Computed values

According to HSE06, AgCuHgSiSe4 in I-4 has a volume of 24.3 Å³/atom.

At the r2SCAN level, orthorhombic WMo₂N₆ in C222 shows a volume of 20.6 Å³/atom.

According to r2SCAN+U, tetragonal Ba₂Cu₃CmO₆ in P4/mmm has a volume of 15.0 Å³/atom.

According to r2SCAN, orthorhombic Li₅N in Immm has a volume of 14.2 Å³/atom.

At the r2SCAN level, hexagonal Al₃MnHf₃Si₂ in P-62m shows a volume of 16.2 Å³/atom.

According to r2SCAN, orthorhombic Ti₇As₂S₂ in Imm2 has a volume of 15.3 Å³/atom.

According to r2SCAN, TaPd4Au3 in C2/m has a volume of 16.0 Å³/atom.

According to r2SCAN, monoclinic TlCdZnAgS₄ in C2 has a volume of 23.9 Å³/atom.

According to r2SCAN, cubic MoV₂O₇ in Pa-3 has a volume of 16.2 Å³/atom.

According to r2SCAN, a random solid solution of RhAl₀.₇₅Mn₀.₂₅ in Pm-3m has a volume of 13.4 Å³/atom.

According to r2SCAN, cubic ZnPtRuMn in F-43m has a volume of 13.8 Å³/atom.

At the r2SCAN level, tetragonal Sn₂Ti₅Si in I4/mcm shows a volume of 17.4 Å³/atom.

At the r2SCAN+D3 level, trigonal BiTeI (bismuth telluride iodide) in P3m1 shows a volume of 38.6 Å³/atom.

At the r2SCAN level, tetragonal GaZn₃Ag₄ in P4/mmm shows a volume of 15.9 Å³/atom.

At the r2SCAN+U level, tetragonal Mn₂MgF₆ in P4₂/mnm shows a volume of 12.4 Å³/atom.

According to vdW-DF3-opt1, orthorhombic CdMg₂Te₃ in Cmc2₁ has a volume of 33.9 Å³/atom.